DFT results

r2SCAN run on Nb14VGa [P4/mmm] finished: bulk modulus = 166 GPa
PBEsol run on cubic MoV [Pm-3m, #221] finished: bulk modulus = 244 GPa
r2SCAN run on Zr(Se2O5)(SeO4) [Cc] finished: bulk modulus = 39 GPa
r2SCAN run on Li5CuO4 [C2/m] finished: bulk modulus = 88 GPa
r2SCAN run on monoclinic V5Fe2 [C2/m, #12] finished: bulk modulus = 133 GPa
r2SCAN run on cubic Rb2KScF6 finished: bulk modulus = 39 GPa
SevenNet-l3i5 (machine-learned potential) run on Ba3Cu6Si2Ge [C2/m] finished: bulk modulus = 57 GPa
r2SCAN+U run on monoclinic CaNi3(P2O7)2 [P2_1/c, #14] finished: bulk modulus = 110 GPa